DFT results

monoclinic Ba2PbAsP (P2_1/m) was studied in r²SCAN+rVV10, where its convex hull distance ΔE_hull equals 59 meV/atom, its cohesive energy per atom equals 3.82 eV per atom, its density equals 5.36 g/cm^3 and its formation enthalpy with spin-orbit coupling equals -0.972 eV per atom.
LaAu3Sc4O12 (Im-3) was studied in DFT-r2SCAN, where its convex hull distance ΔE_hull equals 0.0 meV/atom, its cohesive energy per atom equals 5.72 eV per atom, its density equals 7.58 g/cm^3 and its formation enthalpy with spin-orbit coupling equals -2.518 eV per atom.
Within r²SCAN+rVV10, orthorhombic RaICl (Pnma) is found to have a convex hull distance ΔE_hull of 0.0 meV/atom, a cohesive energy per atom of 4.05 eV per atom, a density of 5.86 g/cm^3 and a formation enthalpy with spin-orbit coupling of -2.562 eV per atom.
Within DFT-r2SCAN, monoclinic K2NHS2O7 (P2_1/c) is found to have a convex hull distance ΔE_hull of 170 meV/atom, a cohesive energy per atom of 4.09 eV per atom and a density of 2.30 g/cm^3.
Within DFT-r2SCAN, monoclinic SrCuIrO6 (C2) is found to have a convex hull distance ΔE_hull of 83 meV/atom, a cohesive energy per atom of 4.52 eV per atom, a density of 5.99 g/cm^3 and a formation enthalpy with spin-orbit coupling of -1.210 eV per atom.
Within r²SCAN+rVV10, C10H17N3O4 (P21) is found to have a convex hull distance ΔE_hull of 117 meV/atom, a cohesive energy per atom of 4.59 eV per atom and a density of 1.48 g/cm^3.
Ba3MgPtO6 (R-3c) was studied in DFT-r2SCAN, where its convex hull distance ΔE_hull equals 0.0 meV/atom, its cohesive energy per atom equals 5.20 eV per atom, its density equals 7.14 g/cm^3 and its formation enthalpy with spin-orbit coupling equals -2.427 eV per atom.
Within r²SCAN+rVV10, orthorhombic CsCdAuTe2 (Cmme) is found to have a convex hull distance ΔE_hull of 6 meV/atom, a cohesive energy per atom of 2.87 eV per atom, a density of 6.49 g/cm^3 and a formation enthalpy with spin-orbit coupling of -0.669 eV per atom.